1. SrLaMnSbO6 (Pc): HSE06 volume of the unit cell (Z = 2) 264.0 Å³, volume per atom 13.20 Å³
2. orthorhombic InAl3Sb4 (Pmm2): PBEsol volume of the unit cell 243.3 Å³, number of atoms in the cell 8
3. orthorhombic YNi2Si2 (Pbcm): r²SCAN volume of the unit cell 286.2 Å³, number of formula units Z 4, volume per atom 14.31 Å³
4. trigonal Hf2ZrWN4 (P3m1): r²SCAN volume of the unit cell (Z = 1) 90.40 Å³
5. Ba2TiSnO6 (P4/mmm): r²SCAN volume of the unit cell (10 atoms) 134.6 Å³, volume per atom 13.46 Å³
6. orthorhombic Ca2Pd3As3 (Immm): r²SCAN volume of the unit cell (32 atoms) 632.0 Å³
7. tetragonal BiMnPa2O8 (I-4): r²SCAN volume of the unit cell (Z = 2) 317.8 Å³, volume per atom 13.24 Å³
8. HfNb2O4 (I41/amd): HISS volume of the unit cell 304.6 Å³, number of formula units Z 4, volume per atom 10.88 Å³